Calculated properties

| crystal | symmetry | case | method | result |
|---|---|---|---|---|
| Rb₃AuHCl | P2₁/m | - | r²SCAN+rVV10 | effective mass of electrons 0.65 m_e |
| Sr2MnPt3Ga4 | P-4m2 | - | r2SCAN meta-GGA | N(EF) 0.51 per eV per atom |
| pre-perovskite PbTiO₃ | - | O 1s XPS peak, reference: IrO2, in space group 136 | r2SCAN meta-GGA | binding energy relative to the valence band maximum 528.00 eV; XPS chemical shift -2.00 eV; initial-state component of the XPS chemical shift -3.02 eV; core-hole screening contribution to the binding energy shift 1.02 eV |
| InOCl/SnSe₂ vdW heterojunction | - | - | r²SCAN+rVV10 | binding energy Eb 9.56 meV/Å²; interlayer distance 3.39 Å; interlayer dipole step -0.0266 eV |